| Formula | Space group | Case | Functional | Remark | Result |
|---|---|---|---|---|---|
| ZrNb2Mn3 | I4/mmm | - | GGA-PBEsol | - | density of states within about 0.4 eV of the Fermi energy 0.752 states/eV per atom; near-EF spin polarization -2.69 %; maximum local spin moment 0.050 Bohr magnetons |
| MgGeN2 | I-42d | - | r²SCAN | signs depend on the cell's orientation | electronic EO coefficient r63^el -0.74 pm/V; electronic EO coefficient r41^el -0.69 pm/V |
| La3Pd3Cu2 | P-62m | - | r²SCAN | - | ρ 8.13 g/cm^3; decomposition energy (negative if stable) 38 meV atom⁻¹; cohesion energy 4.60 eV/atom; N(EF) 0.47 per eV per atom |
| FeP2O7 | P21/c | - | r2SCAN+U | - | avg. Bader vol. (Fe) 7.3 Å³; avg. Bader vol. (P) 2.8 Å³; avg. Bader vol. (O) 16.4 Å³ |
| BaNi(SO4)2 | C2/m | - | r2SCAN+U | - | Ba-projected ⟨ωph⟩ 90 cm^-1; Ni-projected ⟨ωph⟩ 216 cm^-1; S-projected ⟨ωph⟩ 690 cm^-1; O-projected ⟨ωph⟩ 512 cm^-1 |
| Mg2Zn3Se3Te2 | Cm | - | rSCAN | doubtful: it includes the strain energy of another functional's geometry | formation energy from the elements -0.93 eV/atom |
| Y6GeC2Se3 | C2/m | - | r²SCAN | - | Y 4d projected DOS at the Fermi level (states/eV per Y atom) 0.13; Ge 4s projected DOS at the Fermi level (states/eV per Ge atom) 0.001; Ge 4p projected DOS at the Fermi level (states/eV per Ge atom) 0.25; C 2p projected DOS at the Fermi level (states/eV per C atom) 0.013; Se 4p projected DOS at the Fermi level (states/eV per Se atom) 0.015 |
| MgPbHgSnTe4 | P2/m | - | PET-MAD-S 1.6 (machine-learned potential) | - | polycrystalline shear modulus in the Voigt-Reuss-Hill approximation 16.75 GPa; E_VRH 44.51 GPa; Hill-averaged Poisson ratio 0.329; polycrystalline P-wave velocity 3.026 km/s; isotropic aggregate VS 1.528 km/s; θD from the mean sound velocity 162.9 K |
| SrPt2GaSn | P21/m | - | r²SCAN | - | Sr 4d projected DOS at the Fermi level (states/eV per Sr atom) 0.53; Pt 5d projected DOS at the Fermi level (states/eV per Pt atom) 0.31; Ga 4s projected DOS at the Fermi level (states/eV per Ga atom) 0.045; Ga 4p projected DOS at the Fermi level (states/eV per Ga atom) 0.70; Sn 5s projected DOS at the Fermi level (states/eV per Sn atom) 0.082; Sn 5p projected DOS at the Fermi level (states/eV per Sn atom) 0.53 |
| CsLiCN2 | P2/c | Zn on Li's site | r2SCAN with HSE06 band edges | - | no. of unpaired electrons for defect charge +1 0.00; no. of unpaired electrons for defect charge 0 1; no. of unpaired electrons for defect charge -1 0.00 |
| InAlAs2 | R3m | - | r2SCAN and r2SCAN+rVV10 | - | static dielectric constant κ 12.2 |
| thiospinel MnSc2S4 | - | (100) facet | r²SCAN | - | surface energy σ 0.66 J m⁻² |
| NaCl (110) (Fm-3m) on top of Y6WO12 (11-20) (R-3) | - | - | r2SCAN+rVV10 with HSE06 band edges | - | Ev(NaCl) - Ev(Y6WO12) -1.12 eV; Ec(NaCl) - Ec(Y6WO12) 1.14 eV |
| MnFe6Co5 | Cmmm | - | r²SCAN | - | Mn atomic magnetic moment μ(Mn) 3.08 Bohr magnetons |
| Cs3CuCl5 | I422 | - | r2SCAN+U+rVV10 | - | Vzz at the Cu nucleus -21.0 ×10²¹ V/m²; EFG asymmetry (Cu) 0.02; absolute value of the nuclear quadrupole coupling constant of copper 111 MHz; highest nuclear quadrupole resonance frequency of copper 55.7 MHz |
| Ni2Zn3Sn2 | P63/mmc | - | r²SCAN | - | Sn 5p orbital occupancy per atom 3.1; mean energy of the filled tin 5p states measured from the Fermi level -3.54 eV |